EAM (force field) predicts that Ti₄CoCu₈Al₃ (space group P4/mmm) (biaxially strained by +1.6% in the (001) plane) (remark: doubtful: it relaxed to a cell whose proportions differ from the given one's by over 8%) has a total energy per atom referenced to zero strain of 0.706 meV/atom and a mean in-plane normal stress in the tension-positive convention of 0.531 GPa.
PET-OMat-S (machine-learned potential) gives InAl11O17 (space group P63/mmc) (+1% biaxial strain in the (10-10) plane) a total energy per atom referenced to zero strain of 1.949 meV/atom and a mean in-plane normal stress in the tension-positive convention of 2.841 GPa.
r²SCAN+D3(BJ)-ATM gives MoSiGe (space group P3₂12) ((0001)-plane biaxial strain: +1.5%, cell clamped out of plane) a total energy per atom referenced to zero strain of 8.635 meV/atom and a mean in-plane normal stress in the tension-positive convention of 6.318 GPa.
PET-MAD-S 1.6 (machine-learned potential) predicts that Sc₄In₃N₇ (space group I4/mmm) (biaxially strained by -0.5% in the (001) plane) has a total energy per atom referenced to zero strain of 0.658 meV/atom and a mean in-plane normal stress in the tension-positive convention of -1.800 GPa.
r2SCAN gives PbS (space group Amm2) (biaxially strained by +1% in the (001) plane) a total energy per atom referenced to zero strain of 0.444 meV/atom and a mean in-plane normal stress in the tension-positive convention of 0.267 GPa.
r2SCAN gives Cd₄HgS₄Te (space group Cm) (biaxially strained by +0.8% in the (001) plane) a total energy per atom referenced to zero strain of 0.535 meV/atom and a mean in-plane normal stress in the tension-positive convention of 0.463 GPa.
PET-MAD-S 1.6 (machine-learned potential) predicts that Mg₃HgZn₄Se₈ (space group P3m1) (biaxially strained by -2% in the (0001) plane) has a total energy per atom referenced to zero strain of 6.314 meV/atom and a mean in-plane normal stress in the tension-positive convention of -2.075 GPa.
MACE-MPA-0 (machine-learned potential) gives Ti₃MoCo₂Si₃ (space group Amm2) ((001)-plane biaxial strain: +2%, cell clamped out of plane) a total energy per atom referenced to zero strain of 13.14 meV/atom and a mean in-plane normal stress in the tension-positive convention of 7.365 GPa.